NaVI₃ (P6₃/mmc); HSE06 (remark: not the ground state); theoretical band gap 2.7 eV
Eu₂SiN₃ (Cmce); HSE06; theoretical band gap 0.1 eV
Li₃PaSn₂Se₆ (C2/m); HSE06; theoretical band gap 1.5 eV
orthorhombic PdSe₂; HSE06; theoretical band gap 0.6 eV; vs lab value: band gap 0.4 eV (orthorhombic, polycrystal, thermal gap, p-type)
Ba6RhP2Cl3 (C2/m); HSE06; theoretical band gap 2.0 eV
SiH₃Br (Cmc2₁); evGW@r2SCAN; theoretical band gap 8.8 eV
AsIO₅ (Cc); HSE06; theoretical band gap 3.9 eV
BiGa3Te6 (R3m), on the lattice of BiSb3Te6; LDA; theoretical band gap 0.0 eV
Mg₅IrAg (P4/mmm); r2SCAN; theoretical band gap 0.0 eV
Ag₈AsP₇N₁₆ (P4̄); r2SCANh; theoretical band gap 2.9 eV
Fr₂Cd₂S₃ (C2/m); HSE06; theoretical band gap 2.2 eV
BaCa₂Te₃ (P3̄m1); HSE06; theoretical band gap 2.1 eV
Ta₂WVTe₈ (P3m1), -0.8% biaxial strain in the (0001) plane; HSE06; theoretical band gap 0.0 eV
Ag₂TeCl₆ (R3̄), -1% biaxial strain in the (11-20) plane; HSE06+D3(BJ); theoretical band gap 3.4 eV
massicot (PbO); HSE06; theoretical band gap 3.0 eV; vs lab value: band gap 2.7 eV (β-PbO massicot, orthorhombic)
PbZnSSe (P3m1); TM; theoretical band gap 1.3 eV
Ba₂Ag₂TeSF₂ (P4mm); HSE06; theoretical band gap 2.2 eV
Al₃PSb₂ (Pmm2); CAM-B3LYP; theoretical band gap 3.7 eV
NaGdF₄ (I4₁/amd); r2SCAN; theoretical band gap 6.0 eV
1T-VTe₂ (P3̄m1), -1.5% biaxial strain in the (0001) plane; LDA; theoretical band gap 0.0 eV
SbNS₂Cl₆ (Immm); DD-RSH-CAM; theoretical band gap 4.2 eV
wurtzite GeC; PBE0; theoretical band gap 4.0 eV
Ba₂GeS₃F₂ (Pnma); HSE06; theoretical band gap 3.8 eV
Ba₈Bi₄Sc₃GaO₂₄ (Pm3̄m); HSE06; theoretical band gap 2.6 eV
Ga₃Al₃Te₂SeS₃ (P31m); LDA; theoretical band gap 1.1 eV
MgNiRhO₄ (Imma); HSE06; theoretical band gap 0.1 eV
PbZn₃Se₂Te₂ (Amm2), on the lattice of PbCd3Se2Te2; DD-RSH-CAM; theoretical band gap 1.6 eV
In₂SeS (P3m1); HSE06; theoretical band gap 1.1 eV
BeHg₄Te₅ (I4̄), +0.8% biaxial strain in the (001) plane; HSE06; theoretical band gap 0.6 eV
VTiO₃ (C2/c), randomly substituted solid solution; HSE06; theoretical band gap 0.8 eV
SnHg₅S₆ (P2/m); HSE06; theoretical band gap 0.0 eV
(NO₂)W₂F₁₃ (P1̄); HSE06; theoretical band gap 6.0 eV